DFT results

Within r²SCAN, Ca2La3Sb3O14 (space group No. 166) (evaluated at temperature T = 300 K) is found to have a lattice thermal conductivity of 3.1 W/(m K), an isotopically pure lattice thermal conductivity of 3.1 W/(m K), a lattice thermal conductivity in 100 nm grains of 2.4 W/(m K), a lattice thermal diffusivity of 1.3 mm²/s, an isochoric heat capacity of 2.35 MJ/(m³ K) and a heat capacity weighted anharmonic linewidth percent of frequency of 3.0.

CrSbSe4 (space group No. 12) (evaluated at temperature T = 600 K) was studied in r2SCAN+rVV10 (remark: metallic, and in good metals electrons carry most of the heat; the lattice part leaves out scattering by electrons, so may be too high), where its lattice thermal conductivity equals 5.5 W/(m K), its isotopically pure lattice thermal conductivity equals 5.5 W/(m K), its lattice thermal conductivity in 100 nm grains equals 3.7 W/(m K), its lattice thermal diffusivity equals 3.2 mm²/s, its isochoric heat capacity equals 1.71 MJ/(m³ K) and its heat capacity weighted anharmonic linewidth percent of frequency equals 1.8.

TiVO4 (space group C2/m) (at 300 K) was studied in r2SCAN+U, where its lattice thermal conductivity equals 9.1 W/(m K), its isotopically pure lattice thermal conductivity equals 9.2 W/(m K), its lattice thermal conductivity in 100 nm grains equals 5.8 W/(m K), its lattice thermal diffusivity equals 3.6 mm²/s, its isochoric heat capacity equals 2.57 MJ/(m³ K) and its heat capacity weighted anharmonic linewidth percent of frequency equals 2.1.

Within r2SCAN+U, PdCrF6 (space group No. 2) (evaluated at temperature T = 300 K) is found to have a lattice thermal conductivity of 9.8 W/(m K), an isotopically pure lattice thermal conductivity of 9.9 W/(m K), a lattice thermal conductivity in 100 nm grains of 7.2 W/(m K), a lattice thermal diffusivity of 3.5 mm²/s, an isochoric heat capacity of 2.84 MJ/(m³ K) and a heat capacity weighted anharmonic linewidth percent of frequency of 2.3.

Within r²SCAN, double perovskite Ba2ScNbO6 (space group Fm-3m) (at 600 K) is found to have a lattice thermal conductivity of 3.6 W/(m K), an isotopically pure lattice thermal conductivity of 3.6 W/(m K), a lattice thermal conductivity in 100 nm grains of 3.0 W/(m K), a lattice thermal diffusivity of 1.3 mm²/s, an isochoric heat capacity of 2.80 MJ/(m³ K) and a heat capacity weighted anharmonic linewidth percent of frequency of 5.1.

Within r2SCAN+rVV10, InSiTe3 (space group No. 12) (evaluated at temperature T = 600 K) is found to have a lattice thermal conductivity (a) of 1.5 W/(m K), a lattice thermal conductivity (b) of 1.5 W/(m K) and a lattice thermal conductivity (c) of 0.58 W/(m K).

Within r²SCAN, CrAsSe (space group No. 198) (evaluated at temperature T = 600 K) is found to have a lattice thermal conductivity of 9.3 W/(m K), an isotopically pure lattice thermal conductivity of 9.5 W/(m K), a lattice thermal conductivity in 100 nm grains of 5.8 W/(m K), a lattice thermal diffusivity of 4.4 mm²/s, an isochoric heat capacity of 2.12 MJ/(m³ K) and a heat capacity weighted anharmonic linewidth percent of frequency of 0.90.

rock-salt strontium telluride (space group No. 225) (evaluated at temperature T = 600 K) was studied in r2SCAN+rVV10, where its lattice thermal conductivity equals 4.9 W/(m K), its isotopically pure lattice thermal conductivity equals 4.9 W/(m K), its lattice thermal conductivity in 100 nm grains equals 3.8 W/(m K), its lattice thermal diffusivity equals 4.4 mm²/s, its isochoric heat capacity equals 1.11 MJ/(m³ K) and its heat capacity weighted anharmonic linewidth percent of frequency equals 2.2.